crystal & space group & theory & result \\
\hline
Sr$_4$NF$_5$ & Immm & DFT-HSE06 & calculated least direct gap 2.83 eV; calculated band gap with spin-orbit coupling 2.73 eV \\
K2Sc2Bi2O & I4/mmm & DFT-HSE06 & calculated least direct gap 0.22 eV; calculated band gap with spin-orbit coupling 0.26 eV; calculated least direct gap with spin-orbit coupling 0.29 eV \\
C$_{10}$H$_{16}$Cl$_3$N$_5$Os & C2/c & DFT-HSE06 & calculated least direct gap 3.29 eV; calculated band gap with spin-orbit coupling 3.19 eV; calculated least direct gap with spin-orbit coupling 3.19 eV \\
BaCmSi$_4$N$_7$ & P6$_3$mc & DFT-HSE06 & calculated least direct gap 3.84 eV; calculated band gap with spin-orbit coupling 3.53 eV \\
ordered Cs$_{0.5}$Na$_{0.5}$Ge & P2$_1$/c & DFT-HSE06 & calculated least direct gap 1.55 eV; calculated band gap with spin-orbit coupling 1.55 eV \\
K$_2$S$_2$O$_6$ & P321 & DFT-HSE06 & calculated least direct gap 7.01 eV; calculated band gap with spin-orbit coupling 7.01 eV \\
C20H15OPS2 & P-1 & DFT-HSE06 & calculated least direct gap 2.93 eV; calculated band gap with spin-orbit coupling 2.93 eV \\
NiSnO3 & R-3 & DFT-HSE06 & calculated least direct gap 3.39 eV \\
LiLa$_3$HfTiO$_9$ & P2$_1$/c & DFT-HSE06 & calculated least direct gap 5.22 eV; calculated band gap with spin-orbit coupling 5.21 eV \\
Ac(SeO$_4$)Cl & C2/m & DFT-HSE06 & calculated least direct gap 4.94 eV; calculated band gap with spin-orbit coupling 4.93 eV; calculated least direct gap with spin-orbit coupling 4.93 eV \\
NaAgF$_4$ & I4/mcm & DFT-HSE06 & calculated least direct gap 3.54 eV; calculated band gap with spin-orbit coupling 3.44 eV \\
RbBa$_2$TaO$_5$ & Immm & DFT-r2SCAN & calculated least direct gap 3.81 eV; calculated band gap with spin-orbit coupling 3.75 eV \\